Computed values

Task: estimate the PBEsol+DMFT result for ZrCoSi in P2₁/m.
Answer: linear specific heat coefficient γ 8.667 mJ/(mol K²)

Task: estimate the PBEsol+DMFT result for V₆AgAu in Pm3̄.
Answer: linear specific heat coefficient γ 75.224 mJ/(mol K²)

Task: estimate the PBEsol+DMFT result for MnCo₃ in P6̄m2.
Answer: linear specific heat coefficient γ 30.416 mJ/(mol K²)

Task: estimate the PBEsol+DMFT result for TiRhCoCu in Pmmm.
Answer: linear specific heat coefficient γ 23.152 mJ/(mol K²)